monolayer ZrS2 on Re(0001); r2SCAN+rVV10; unrelaxed W_sep: 1.684 J/m2; vertical separation d_z at the interface: 2.163 Å; WF of the contact: 4.985 eV
1L BiOI supported on Ru (10-10); r2SCAN+rVV10; unrelaxed W_sep: 0.919 J/m2; vertical separation d_z at the interface: 2.536 Å; WF of the contact: 4.831 eV; vacuum level (VL) shift due to the added sheet: -0.500 eV
1L GeS supported on Ru (0001); r2SCAN+rVV10 (remark: the sheet didn't stay whole); unrelaxed W_sep: 1.923 J/m2; vertical separation d_z at the interface: 2.177 Å; WF of the contact: 5.212 eV; vacuum level (VL) shift due to the added sheet: -1.135 eV
1L PtSe2 supported on Ta (110); r2SCAN+rVV10 (remark: the sheet didn't stay whole); unrelaxed W_sep: 5.423 J/m2; vertical separation d_z at the interface: 1.93 Å; WF of the contact: 4.923 eV; vacuum level (VL) shift due to the added sheet: 0.430 eV
monolayer WSi2N4 on In(001); r2SCAN+rVV10; unrelaxed W_sep: 0.293 J/m2; vertical separation d_z at the interface: 3.56 Å; WF of the contact: 4.05 eV; vacuum level (VL) shift due to the added sheet: -0.308 eV
1L ZrSe2 supported on NbSe2; r2SCAN+rVV10; unrelaxed W_sep: 0.266 J/m2; vertical separation d_z at the interface: 3.354 Å; WF of the contact: 5.802 eV; vacuum level (VL) shift due to the added sheet: -0.089 eV
1L PtS2 supported on Co (10-10); r2SCAN+rVV10 (remark: the sheet didn't stay whole); unrelaxed W_sep: 1.89 J/m2; vertical separation d_z at the interface: 1.75 Å; WF of the contact: 4.82 eV; vacuum level (VL) shift due to the added sheet: 0.518 eV
1L PtSe2 supported on Ag (111); r2SCAN+rVV10; unrelaxed W_sep: 0.886 J/m2; vertical separation d_z at the interface: 2.56 Å; WF of the contact: 4.41 eV
1L MoSi2N4 supported on RhTe2; r2SCAN+rVV10; unrelaxed W_sep: 0.285 J/m2; vertical separation d_z at the interface: 3.521 Å; WF of the contact: 5.191 eV; vacuum level (VL) shift due to the added sheet: -0.273 eV
1L MoSSe (S side down) supported on Ir (100); r2SCAN+rVV10; unrelaxed W_sep: 1.945 J/m2; vertical separation d_z at the interface: 2.201 Å; WF of the contact: 5.746 eV; vacuum level (VL) shift due to the added sheet: -1.393 eV
1L MoTe2 supported on Mo (111); r2SCAN+rVV10; unrelaxed W_sep: 1.63 J/m2; vertical separation d_z at the interface: 2.13 Å; WF of the contact: 4.05 eV; vacuum level (VL) shift due to the added sheet: 0.187 eV
monolayer MoSSe (S side down) on Ca2N; r2SCAN+rVV10; unrelaxed W_sep: 1.87 J/m2; vertical separation d_z at the interface: 2.51 Å; WF of the contact: 3.57 eV; vacuum level (VL) shift due to the added sheet: 0.635 eV
1L HfS2 supported on NbSe2; r2SCAN+rVV10; unrelaxed W_sep: 0.256 J/m2; vertical separation d_z at the interface: 3.34 Å; WF of the contact: 5.78 eV; vacuum level (VL) shift due to the added sheet: -0.0471 eV
1L GaTe supported on Re (0001); r2SCAN+rVV10; unrelaxed W_sep: 1.15 J/m2; vertical separation d_z at the interface: 2.59 Å; WF of the contact: 5.16 eV; vacuum level (VL) shift due to the added sheet: -1.11 eV
1L WS2 supported on Hf (10-10); r2SCAN+rVV10 (remark: the sheet didn't stay whole); unrelaxed W_sep: 5.79 J/m2; vertical separation d_z at the interface: 1.46 Å; WF of the contact: 3.89 eV; vacuum level (VL) shift due to the added sheet: 1.06 eV
monolayer ZrNCl on Rh(111); r2SCAN+rVV10; unrelaxed W_sep: 0.474 J/m2; vertical separation d_z at the interface: 2.84 Å; WF of the contact: 5.21 eV; vacuum level (VL) shift due to the added sheet: -0.467 eV
1L PdSe2 supported on Bi (01-12); r2SCAN+rVV10; unrelaxed W_sep: 0.388 J/m2; vertical separation d_z at the interface: 3.30 Å; WF of the contact: 4.07 eV; vacuum level (VL) shift due to the added sheet: 0.374 eV
1L TiS3 supported on Ru (0001); r2SCAN+rVV10 (remark: the sheet didn't stay whole); unrelaxed W_sep: 2.917 J/m2; vertical separation d_z at the interface: 2.156 Å; WF of the contact: 5.250 eV; vacuum level (VL) shift due to the added sheet: -0.313 eV
1L HfSe2 supported on TaSe2; r2SCAN+rVV10; unrelaxed W_sep: 0.262 J/m2; vertical separation d_z at the interface: 3.40 Å; WF of the contact: 5.61 eV; vacuum level (VL) shift due to the added sheet: -0.0641 eV
1L SnS2 supported on NiSi2 (111); r2SCAN+rVV10; unrelaxed W_sep: 0.545 J/m2; vertical separation d_z at the interface: 2.489 Å; WF of the contact: 4.734 eV
1L PdSe2 supported on Ti2CCl2; r2SCAN+rVV10; unrelaxed W_sep: 0.233 J/m2; vertical separation d_z at the interface: 3.26 Å; WF of the contact: 4.63 eV; vacuum level (VL) shift due to the added sheet: 0.103 eV
1L MoSi2N4 supported on V (110); r2SCAN+rVV10; unrelaxed W_sep: 1.05 J/m2; vertical separation d_z at the interface: 2.28 Å; WF of the contact: 5.12 eV; vacuum level (VL) shift due to the added sheet: -1.62 eV